DFT results

When K2CuAsCl6 (C2, no. 5) is calculated with hybrid DFT (HSE06), the calculated E_gap is 2.14 eV. We ran hybrid DFT (HSE06) on FeNb4S8 (P6_3/mmc, no. 194) and found that its calculated E_gap is 0.00 eV. We ran hybrid DFT (HSE06) on Cs2Mg3H8 (C2/m, no. 12) and found that its calculated E_gap is 3.75 eV. We ran DD-RSH-CAM on PbAl2SnO6 (Amm2, no. 38) and found that its calculated E_gap is 3.06 eV. We ran hybrid DFT (HSE06) on C13H9Cl2N5OS2 (P-1, no. 2) and found that its calculated E_gap is 3.87 eV. We ran DD-r²SCANH with spin-orbit coupling on spinel MgRh2O4 (Fd-3m, no. 227) and found that its calculated E_gap is 3.30 eV. We ran hybrid DFT (HSE06) on CrO(PO4) (P-1, no. 2) and found that its calculated E_gap is 3.42 eV. We ran DFT (r2SCAN) on Sc2CuAl3 (Pmm2, no. 25) and found that its calculated E_gap is 0.00 eV. We ran TM on HfZr2Al (I4/mmm, no. 139) and found that its calculated E_gap is 0.00 eV. We ran hybrid DFT (HSE06) on Sr2TlInCl2Br4 (Pm) and found that its calculated E_gap is 3.68 eV. When Ba2CdWO6 (I4/m, no. 87) is calculated with RS-DDH, the calculated E_gap is 4.99 eV. When PbBi4Te7 (P-3m1) is measured, the band gap is 0.2 eV. When PbBi4Te7 (P-3m1, no. 164) is calculated with hybrid DFT (HSE06), the calculated E_gap is 0.87 eV. We ran hybrid DFT (HSE06) on tetragonal perovskite SrCrO3 and found that its calculated E_gap is 0.16 eV. When TiMoAs2 (Pmc2_1, no. 26) is calculated with hybrid DFT (HSE06), the calculated E_gap is 0.00 eV. We ran hybrid DFT (HSE06) on Pd5Ag (C2/m, no. 12) (-2% biaxial strain in the (001) plane) and found that its calculated E_gap is 0.00 eV. We ran hybrid DFT (HSE06) on Sn3PbSi2 (Imm2, no. 44) (+3.6% biaxial strain in the (100) plane) and found that its calculated E_gap is 0.00 eV.